monoclinic LaY₂Fe₃Si₆ (C2/m) | PET-OMat-S (machine-learned potential) | conventional cell volume 408.7 Å³ | number of atoms in the cell 24 | volume per atom 17.03 Å³